Computed values

Crystal & Space group & Theory & Remark & Result \\
\hline
TaPd2 & Cmcm & HSE & doubtful & unit cell volume (Z = 4) 188.6 Å³ \\
rocksalt PbSe & Fm$\bar{3}$m & GGA-PBEsol & - & unit-cell volume (8 atoms) 226.5 Å³ \\
K$_{2}$SiGeH$_{6}$ & Pm & GGA-PBEsol & - & unit cell volume 156.2 Å³; number of formula units Z 1; volume per atom 15.62 Å³ \\
body-centered orthorhombic BeH$_{2}$ & - & r²SCAN & - & unit cell volume (Z = 12) 280.4 Å³ \\